Simulation summary

Formula & Symmetry & Functional & Elastic modulus C$_{44}$ [GPa] & Poisson's ratio from the Hill-averaged bulk and shear moduli & Longitudinal sound speed in the polycrystalline material [km s⁻¹] & Polycrystalline transverse sound velocity [km s⁻¹] & Debye temperature derived from elastic moduli [K] \\
\hline
WIr$_{2}$Cu & I4/mmm & MACE-MPA-0 (machine-learned potential) & 147.0 & 0.318 & 5.058 & 2.612 & 360.2 \\